First-principles data

PBE+U run on CsVO2 (space group Cmce, #64) finished: unit cell volume = 690.2 Å³, number of atoms in the cell = 32, volume per atom = 21.57 Å³
GGA-PBE run on ordered Ga0.75In0.25N (space group Cm, #8) finished: unit cell volume (16 atoms) = 204.6 Å³